Computed values

Within DFT (r2SCAN), YNi2Au3 [Cm] is found to have a unit-cell volume (36 atoms) of 593.6 Å³. SnHgLi [P6₃/mmc, no. 194] was studied in MACE-MPA-0 (machine-learned potential), where its volume of the unit cell equals 136.6 Å³ and its number of atoms in the cell equals 6. TaLaS₄ [I4₁/amd, no. 141] was studied in r2SCAN+rVV10, where its volume of the unit cell equals 673.7 Å³ and its number of formula units Z equals 4. Within r2SCAN+rVV10, Mg5SnSb2 [R-3m] is found to have a cell volume V (hexagonal axes, 24 atoms) of 619.2 Å³. AlNb [P4/nmm, no. 129] was studied in DFT (r2SCAN), where its unit cell volume (4 atoms) equals 69.18 Å³. Within DFT (r2SCAN), FeMn₂Cr [P4/mmm, no. 123] is found to have a cell volume (4 atoms) of 49.80 Å³. Within DFT (r2SCAN), Al₇Cu₁₆Sm₆ [Cm, no. 8] is found to have a volume of the unit cell (Z = 2) of 954.1 Å³ and a volume per atom of 16.45 Å³. Within BEEF-vdW, Al₂RuRh₄Cr [P4/mmm, no. 123] is found to have a unit-cell volume of 111.8 Å³ and a number of atoms in the cell of 8. Within SevenNet-l3i5+D3(BJ) (machine-learned potential), 18R-ZnS is found to have a volume of the unit cell (hexagonal axes) of 702.2 Å³, a number of atoms in the cell of 36 and a volume per atom of 19.51 Å³. Within DFT (r2SCAN), TcO(SO₄)·H₂O [C2/m, no. 12] is found to have a volume of the conventional unit cell (40 atoms) of 471.6 Å³. Within DFT (r2SCAN), V₂O₅ [C2/m, no. 12] is found to have a unit cell volume of 373.8 Å³, a number of atoms in the cell of 28 and a volume per atom of 13.35 Å³. Sc₆AsPS₄ [C2/m, no. 12] was studied in r2SCAN+rVV10, where its cell volume V (24 atoms) equals 436.5 Å³.